DFT results

[r²SCAN] ZrTi4Ru in C2/m: reflectance (450 nm) = 55 %, reflectance (550 nm) = 57 %, reflectance (633 nm) = 57 %, reflectance (650 nm) = 57 %
[r²SCAN] HfRuRh2B in P4/mmm: reflectance (450 nm) = 50 %, reflectance (550 nm) = 44 %, reflectance (633 nm) = 49 %, reflectance (650 nm) = 50 %
[r²SCAN] MnFe2Ni in I4/mmm: reflectance (450 nm) = 62 %, reflectance (550 nm) = 58 %, reflectance (633 nm) = 58 %, reflectance (650 nm) = 58 %
[r²SCAN] ScPd2Al2 in C2/m: reflectance (450 nm) = 43 %, reflectance (550 nm) = 49 %, reflectance (633 nm) = 52 %, reflectance (650 nm) = 52 %
[r²SCAN] SrAgGa in C2/m: reflectance (450 nm) = 54 %, reflectance (550 nm) = 61 %, reflectance (633 nm) = 61 %, reflectance (650 nm) = 62 %
[r²SCAN] Zr2CoIr3Si4 in P-4m2: reflectance (450 nm) = 51 %, reflectance (550 nm) = 50 %, reflectance (633 nm) = 55 %, reflectance (650 nm) = 56 %
[r²SCAN] NbWAl6 in P4/mmm: reflectance (450 nm) = 55 %, reflectance (550 nm) = 49 %, reflectance (633 nm) = 51 %, reflectance (650 nm) = 51 %
[r²SCAN] La2Ni3PtSb4 in P-4m2: reflectance (450 nm) = 43 %, reflectance (550 nm) = 48 %, reflectance (633 nm) = 51 %, reflectance (650 nm) = 51 %
[r²SCAN] Y2IrPt3Ga4 in P-4m2: reflectance (450 nm) = 47 %, reflectance (550 nm) = 53 %, reflectance (633 nm) = 52 %, reflectance (650 nm) = 54 %